Computed values

Pt-Cu compound Pt5Cu7 (space group Cm, no. 8)
functional: DFT (r2SCAN)
density of electronic states g(E) within roughly 0.4 eV on either side of the Fermi level: 0.573 states/eV per atom

Mg2VO4 (space group Fd-3m), Na substituting for Mg, 1 in 8
functional: MVS
density of electronic states g(E) within roughly 0.4 eV on either side of the Fermi level: 0.359 states/eV per atom
spin polarization near the Fermi level: 99.38 %
total spin magnetic moment of the cell: 3 μB
maximum local spin moment: 0.876 μB

SiGe10C3 (space group Imm2, no. 44)
functional: DFT (LDA)
remark: doubtful
density of electronic states g(E) within roughly 0.4 eV on either side of the Fermi level: 0.148 states/eV per atom

Au-Cu compound AuCu4 (space group Immm, no. 71), neutral antisite Au on the Cu sublattice (Au_{Cu}) (next to 1 Au and 11 Cu), periodic cell with 35 atoms
functional: HISS
density of electronic states g(E) within roughly 0.4 eV on either side of the Fermi level: 0.209 states/eV per atom

rubidium palladium fluoride Rb2PdF5 (space group P4/mmm, no. 123), neutral F vacancy (V_{F}) (6-fold site), periodic cell with 32 atoms
functional: DFT (LDA)
density of electronic states g(E) within roughly 0.4 eV on either side of the Fermi level: 0.093 states/eV per atom

In4NAs2Sb (space group R3m, no. 160), neutral In vacancy (V_{In}) (next to 1 As and 3 Sb), periodic cell with 32 atoms
functional: r2SCAN+SOC
density of electronic states g(E) within roughly 0.4 eV on either side of the Fermi level: 0.245 states/eV per atom

Hf2Ti2Fe3Ir (space group P4mm), 2 + 2 superlattice
functional: DFT-PBEsol
remark: doubtful
density of electronic states g(E) within roughly 0.4 eV on either side of the Fermi level: 0.691 states/eV per atom

Y-Au-Ag-Al compound YAuAgAl (space group Imm2, no. 44)
functional: hybrid DFT (HSE06)
density of electronic states g(E) within roughly 0.4 eV on either side of the Fermi level: 0.319 states/eV per atom

copper nickel indium antimonide Cu2Ni2InSb (space group Imm2, no. 44), m/n superlattice, m = 1, n = 1
functional: DFT (r2SCAN)
density of electronic states g(E) within roughly 0.4 eV on either side of the Fermi level: 0.586 states/eV per atom

Rh-Co-Ru-Ti compound Rh3Co2Ru2Ti (space group Pmm2, no. 25)
functional: DFT-PBEsol
density of electronic states g(E) within roughly 0.4 eV on either side of the Fermi level: 1.135 states/eV per atom
spin polarization near the Fermi level: -4.99 %
maximum local spin moment: 1.514 μB
formation energy referenced to the Pmm2 phases of Rh3Co4Ti and Rh3Ru4Ti: 36.45 meV/atom

Ta3Ti2VC6 (space group P-1), Sn substituting for Ta (site 2 of 2), 1 in 6
functional: r2SCAN+SOC
density of electronic states g(E) within roughly 0.4 eV on either side of the Fermi level: 0.381 states/eV per atom

Sr-Cu-In-Sn compound Sr2Cu3InSn4 (space group C222, no. 21), substitutional Y on the Sr site (Y_{Sr}), 1 in every 6 substituted
functional: optB88-vdW
density of electronic states g(E) within roughly 0.4 eV on either side of the Fermi level: 0.308 states/eV per atom

Pt4Sn (space group C2/c), neutral Pt vacancy (11-fold site), 30-atom cell
functional: r2SCAN+SOC
density of electronic states g(E) within roughly 0.4 eV on either side of the Fermi level: 0.593 states/eV per atom

lanthanum vanadium nitride LaVN2 (space group P4/mmm, no. 123)
functional: MGGAC
density of electronic states g(E) within roughly 0.4 eV on either side of the Fermi level: 0.324 states/eV per atom

In6Se7S (space group R3m, no. 160), widely separated impurity pair
functional: DFT (LDA)
density of electronic states g(E) within roughly 0.4 eV on either side of the Fermi level: 0.182 states/eV per atom

palladium boride Pd2B (space group Pnnm, no. 58), substitutional Mo on the Pd site (Mo_{Pd}), 1 in every 16 substituted
functional: DFT (r2SCAN)
density of electronic states g(E) within roughly 0.4 eV on either side of the Fermi level: 0.337 states/eV per atom

MnPd3 (space group P63/mmc), neutral O interstitial, 24-atom cell
functional: HSE12s
density of electronic states g(E) within roughly 0.4 eV on either side of the Fermi level: 0.397 states/eV per atom
spin polarization near the Fermi level: -46.31 %
total spin magnetic moment of the cell: 31.77 μB
maximum local spin moment: 4.548 μB

MgNi2Te3 (space group P6322), -0.8% biaxial strain in the (0001) plane
functional: DFT (r2SCAN)
density of electronic states g(E) within roughly 0.4 eV on either side of the Fermi level: 0.581 states/eV per atom
E(ε) − E(0): 0.958 meV/atom
average in-plane normal stress (+ tensile, − compressive): -0.846 GPa

Fe3Co2Ni7 (space group C2), -1% biaxial strain in the (001) plane
functional: hybrid DFT (HSE06)
density of electronic states g(E) within roughly 0.4 eV on either side of the Fermi level: 0.198 states/eV per atom
spin polarization near the Fermi level: 7.71 %
maximum local spin moment: 3.357 μB

Fe2As2O7 (space group C2/m, no. 12)
functional: LDA+SOC
density of electronic states g(E) within roughly 0.4 eV on either side of the Fermi level: 0.507 states/eV per atom
maximum local spin moment: 3.578 μB
maximum absolute site-resolved orbital moment m_orb: 0.072 μB

Mo3Al8 (space group C2/m), Au substituting for Mo (11-fold site), 16.7% Au
functional: mBEEF
density of electronic states g(E) within roughly 0.4 eV on either side of the Fermi level: 0.297 states/eV per atom

Au4MnNiGe2S8 (space group Amm2)
functional: DFT-PBEsol
density of electronic states g(E) within roughly 0.4 eV on either side of the Fermi level: 0.388 states/eV per atom
spin polarization near the Fermi level: 12.26 %
maximum local spin moment: 4.013 μB

Nb2Sn3SSe9 (space group P3m1), +4.5% biaxial strain in the (0001) plane, other dimensions held
functional: rev-vdW-DF2
density of electronic states g(E) within roughly 0.4 eV on either side of the Fermi level: 0.398 states/eV per atom
E(ε) − E(0): 39.08 meV/atom
average in-plane normal stress (+ tensile, − compressive): 5.269 GPa

Ca-La-Zn compound CaLa2Zn (space group P4/mmm, no. 123), neutral N in an interstitial position (N_{i}), periodic cell with 32 atoms
functional: r2SCAN+SOC
density of electronic states g(E) within roughly 0.4 eV on either side of the Fermi level: 1.016 states/eV per atom

NbSn2 (space group Fddd), -0.8% biaxial strain in the (001) plane
functional: SOGGA11
density of electronic states g(E) within roughly 0.4 eV on either side of the Fermi level: 0.531 states/eV per atom

Y-Lu compound YLu (space group P-6m2, no. 187), m/n superlattice, m = 3, n = 3
functional: DFT-PBEsol
density of electronic states g(E) within roughly 0.4 eV on either side of the Fermi level: 1.553 states/eV per atom

1T-PtSe2 (space group P-3m1), Bi substituting for Pt, 1 in 9
functional: r2SCAN+rVV10
density of electronic states g(E) within roughly 0.4 eV on either side of the Fermi level: 0.184 states/eV per atom

tungsten titanium vanadium oxide WTi2VO8 (space group Cmmm, no. 65)
functional: DFT-PBEsol
remark: not the ground state
density of electronic states g(E) within roughly 0.4 eV on either side of the Fermi level: 0.493 states/eV per atom
spin polarization near the Fermi level: 40.71 %
maximum local spin moment: 1.472 μB

Co5Pd3 (space group I4/mmm)
functional: DFT (r2SCAN)
density of electronic states g(E) within roughly 0.4 eV on either side of the Fermi level: 0.860 states/eV per atom
spin polarization near the Fermi level: -70.59 %
maximum local spin moment: 2.053 μB

BaIrPdIn2 (space group P4/nmm), neutral Ir interstitial, 30-atom cell
functional: HISS
density of electronic states g(E) within roughly 0.4 eV on either side of the Fermi level: 0.416 states/eV per atom

hafnium molybdenum phosphide HfMo6P4 (space group P-6m2, no. 187)
functional: hybrid DFT (HSE06)
density of electronic states g(E) within roughly 0.4 eV on either side of the Fermi level: 0.474 states/eV per atom

ScHCl (space group R-3m, no. 166), substitutional W on the Sc site (W_{Sc}), 1 in every 8 substituted
functional: rev-vdW-DF2
density of electronic states g(E) within roughly 0.4 eV on either side of the Fermi level: 0.365 states/eV per atom